DFT results

We ran r2SCAN on CrB-type YCo (space group Cmcm) and found that its mean atoms-in-molecules (AIM) charge on Y is 1.49 e and its mean atoms-in-molecules (AIM) charge on Co is -1.49 e. We ran PET-MAD-S 1.6 (machine-learned potential) on CdInGaSe₂Te₂ (space group C2) and found that its formation energy is -0.62 eV per atom. When Sn3GeSe4 (space group Pm) (-2.25% uniaxial strain along [010]) is calculated with r2SCAN+rVV10, the strain energy E_s is 2.170 meV/atom and the applied uniaxial stress (σ > 0 for tension) is -1.174 GPa. When K2ThSeS2 (space group C2/m) is calculated with r2SCAN+rVV10, the E_hull is 6 meV/atom, the energy of cohesion is 4.78 eV per atom, the mass per unit volume is 4.20 g/cm³ and the SOC-corrected formation energy is -1.935 eV per atom. When ordered Cd₀.₂₅Zn₀.₇₅Te (space group P-4m2) (+1.6% biaxial strain in (001), no Poisson relaxation) is calculated with r2SCAN, the lowest ω_opt(Γ) (< 0 if imaginary) is 39.77 cm⁻¹, the mean electronic dielectric constant ε_∞ is 7.868 and the directionally averaged long-wavelength refractive index is 2.805. We ran r2SCAN+rVV10 on 1L-MoₓW₁₋ₓTe₂ (x = 0.75)/1L-WTeS and found that its binding energy per unit area is 17.74 meV/Å², its interlayer spacing is 3.603 Å and its dipole-induced potential step at the interface is -0.129 eV. When C₁₄H₁₁EuN₂O₁₁ (space group P-1) is calculated with r2SCAN+rVV10, the N 2p orbital occupancy per atom is 3.4, the occupied N 2p band centre relative to the VBM is -3.67 eV, the H 1s orbital occupancy per atom is 0.5, the occupied H 1s band centre relative to the VBM is -6.27 eV, the Eu 5d orbital occupancy per atom is 1.2 and the occupied Eu 5d band centre relative to the VBM is -3.45 eV. We ran r2SCAN+D3(BJ) on 3R-InSe (uniaxially strained by -2% along [1-100]) and found that its strain energy E_s is 2.279 meV/atom and its applied uniaxial stress (σ > 0 for tension) is -1.208 GPa. We ran r2SCAN+rVV10 shifted to the HSE06 gap on KTeS₃ (space group P-1) and found that its calculated absorption onset relative to the band gap is 0.25 eV, its direct absorption onset at α = 10 μm⁻¹ is 2.92 eV, its optical absorption coefficient for vertical transitions at a wavelength of 589 nm is 0.00 per μm and its photovoltaic efficiency limit of a 0.5 μm film from direct optical transitions is 14.4 %. We ran r2SCAN on PtGe2 (space group P21/c) and found that its density of states at the Fermi level with spin-orbit coupling is 0.41 per eV per atom. When Zr2PdLi3Al2 (space group P3m1) is calculated with r2SCAN, the volume is 16.9 A^3/atom. We ran r2SCAN+rVV10 on Ca₂SeI₂ (space group R-3m) and found that its energy separation ΔE to the next valence band is 0.00 eV. We ran r2SCAN+U on Li₃Sc₂VO₆ (space group P-1) and found that its magnitude of the V quadrupole coupling constant is 8.49 MHz and its highest ν_NQR(V) is 1.81 MHz. When MoRu₃Ga₂ (space group P4/mmm) is calculated with r2SCAN, the imaginary dielectric function ε_2 (interband only) at 3 eV is 22 and the imaginary dielectric function ε_2 (interband only) at 5 eV is 10. We ran PBEsol on Hf₃Ti₂SnB₈ (space group P-6m2) and found that its line resistivity at 8 nm linewidth and 300 K (square cross-section, spin-orbit effects included) is 26.0 μΩ-cm. We ran PBEsol on Hg₃Zn₄Se₇ (space group R3) (using the Cd₃Zn₄Se₇ cell parameters) and found that its lowest ω_opt(Γ) (< 0 if imaginary) is 29.92 cm⁻¹.